Simulation summary

Li3UO4 (I4/mmm, #139), +1% uniaxial strain along [100]
functional: HSE06
largest spin moment on one atom: 1.075 μB

Mn4SiO4(TeO3)Br2 (P2_1/m, #11)
functional: r²SCAN+U+rVV10
electron mass within layers: 9.4 m_e
electron density of states mass: 9.3 m_e
effective density of conduction states at 300 K: 7.2e+20 per cm³
distance to the next conduction band of its spin: 0.00 eV
hole mass: 9.5 m_e
hole mass within layers: 7.0 m_e

Ba4MgCd (P4/mmm)
functional: r2SCAN
mean Bader basin volume (Ba): 45.4 Å³
mean Bader basin volume (Mg): 56.4 Å³
mean Bader basin volume (Cd): 55.0 Å³

C5H9N2O8Y (C2221)
functional: r²SCAN+rVV10
energy above hull: 124 meV/atom
cohesive energy: 4.94 eV/atom
density: 2.04 g/cm³

Mn3Fe (Cmcm, #63)
functional: r2SCAN
mean spins with what they induce (Fe): 2.28 μB

Ca2AgBiS4 (Fmm2, #42)
functional: r2SCAN
gap slope with pressure: -83.2 meV/GPa
calculated gap slope with log volume: 4.43 eV
calculated least direct gap slope with log volume: 4.43 eV
hydrostatic bulk modulus: 53.2 GPa

TaFe2Pt8 (C2/m)
functional: r2SCAN
sizes of spin moments (with spin-orbit coupling, Fe): 3.43 μB
net spin moment (with spin-orbit coupling): 7.93 μB per formula unit

Y2Rh2Sn (P4/mbm, #127)
functional: r2SCAN
volume: 21.0 Å³/atom

Na2NpMoO6 (P2_1/c, #14)
functional: r2SCAN
electron density of states mass: 1.6 m_e
effective density of conduction states at 300 K: 5e+19 per cm³
distance to the next conduction band of its spin: 0.00 eV
hole mass: 3.9 m_e
hole density of states mass: 6.1 m_e
effective density of valence states at 300 K: 3.8e+20 per cm³

CsZn4P3 (P4/mmm, #123), at 300 K
functional: r2SCAN
frequency below which heat is carried in 100 nm grains (50%): 56 cm-1
frequency below which heat is carried in 100 nm grains (90%): 151 cm-1

scandium dioxide (C2/m, #12), negative charge carriers (e⁻)
functional: r²SCAN + spin-orbit coupling
Seebeck coefficient at 300 K (doping 1e+18 per cm³): -692 μV/K
Seebeck coefficient at 300 K (doping 1e+19 per cm³): -494 μV/K
Seebeck coefficient at 300 K (doping 1e+20 per cm³): -297 μV/K
Seebeck coefficient at 300 K (doping 1e+21 per cm³): -114 μV/K

MgHgSeS (R3m, #160)
functional: self-consistent phonons (a learned potential corrected by r²SCAN+rVV10, on DFT's structure as the potential relaxed it when warm)
temperature from which it is stable by SCPH in a potential corrected to r2SCAN: 0.0 K
anharmonicity σ, without zero-point motion, at 300 K by SCPH in a potential corrected to r2SCAN: 0.32
static frequency of the softest mode that doubles the cell at 300 K by SCPH in a potential corrected to r2SCAN: 13 cm⁻¹
static frequency of the lowest optical mode at Γ at 300 K by SCPH in a potential corrected to r2SCAN: 39 cm⁻¹
static frequency of the lowest optical mode at Γ, if it's polar, at 300 K by SCPH in a potential corrected to r2SCAN: 39 cm⁻¹
lowest static frequency in the superlattice at 300 K by SCPH in a potential corrected to r2SCAN: 13 cm⁻¹

Cu3NiTi8S16 (R3m, #160)
functional: r2SCAN
nearest neighbours (Ni–S): 2.18 Å
nearest neighbours (Cu–S): 2.24 Å
nearest neighbours (Ti–S): 2.42 Å

LiB3N (P2_1/c, #14)
functional: HSE06
calculated band gap: 1.45 eV

HfNb8B12 (Immm, #71)
functional: r2SCAN
interband ε2 (3 eV): 16
interband ε2 (5 eV): 12

Ba4Al6O12Se (I-43m, #217)
functional: PBEsol
formation energy: -3.00 eV/atom

SrSnSiO5 (C2/c), electrons
functional: HSE06 + spin-orbit coupling
highest power factor over relaxation time (300 K): 2.7 ×10¹⁰ W/(m K² s)
highest power factor over relaxation time (600 K): 7.4 ×10¹⁰ W/(m K² s)
highest power factor over relaxation time (900 K): 13 ×10¹⁰ W/(m K² s)

LaYGaGe (Amm2)
functional: r2SCAN
remark: metallic, and in good metals electrons carry most of the heat
electronic thermal conductivity by Wiedemann Franz at 300 K: 10 W/(m K)
bulk over shear modulus: 1.48
longitudinal sound speed: 4.61 km/s
transverse sound speed: 2.75 km/s
mean sound speed: 3.04 km/s
Debye temperature: 308 K
minimum lattice thermal conductivity: 0.65 W/(m K)

PtIn4 (Im-3m, #229)
functional: optB88-vdW
volume: 27.0 Å³/atom

SnGe3O8 (Immm, #71), V_{Ge} center, site 2b at 0 0.5 0.5, in the growth that favours it most
functional: r²SCAN with HSE06 band edges
remark: further charges may be stable
formation energy with Fermi level at valence band top (charge -4): 15.51 eV

Ag5ZnF8 (I-4)
functional: HSE06
calculated band gap: 1.69 eV

rock salt europium monotelluride
functional: vdW-DF-cx
formation energy: -1.72 eV/atom
lab value: formation enthalpy -389.9 kJ/mol, or -2.021 eV/atom

Mn3Co (Cmcm, #63)
functional: r2SCAN
mean Bader charge (Mn): 0.19 e
mean Bader charge (Co): -0.57 e

ZnAlF5·2H2O (Imma, #74)
functional: r2SCAN
rms displacement at 298 K (Zn, a): 0.081 Å
rms displacement at 298 K (Zn, b): 0.092 Å
rms displacement at 298 K (Zn, c): 0.099 Å
rms displacement at 298 K (Al, a): 0.067 Å
rms displacement at 298 K (Al, b): 0.074 Å
rms displacement at 298 K (Al, c): 0.082 Å

Fr6Co2O5 (Cm)
functional: r²SCAN+U+rVV10 shifted to the HSE06 gap
calculated onset above band gap: 0.62 eV
onset of direct absorption at 10 per μm: 3.77 eV
direct absorption at 589 nm: 0.011 per μm
efficiency of an ideal solar cell 0.5 μm thick by direct absorption: 7.1 %

Tl2Ag2HfTe4 (C2/m, #12)
functional: r²SCAN+rVV10
distance to the next valence band: 0.17 eV

Co7Ni3 (Amm2, #38)
functional: r2SCAN
formation energy: 0.00 eV/atom

Be6Mn8Si6O24SeS (P23, #195)
functional: r2SCAN
remark: not the ground state
volume: 12.4 Å³/atom

indium arsenide/CdSe1−xTex (x = 0.0625), strained to InAs (110)
functional: HSE06 + spin-orbit coupling
remark: this method failed a lab check: barrier for electrons
electron barrier from the first layer into the second: 0.316 eV

FrRbTeF6 (P3, #143)
functional: r²SCAN shifted to the HSE06 gap
refractive index at 589 nm (across c): 1.64
refractive index at 589 nm (along c): 1.58

Cs3Al2Sb3 (P2_1/m, #11), H_{i} center
functional: r²SCAN+rVV10 with HSE06 band edges
transition level above valence band (+1/-1): 0.71 eV
transition level below conduction band (+1/-1): 0.55 eV

CaPb4Se3S2 (Cm, #8)
functional: PBEsol
lowest optical phonon at the zone centre (negative if imaginary): 41.05 cm⁻¹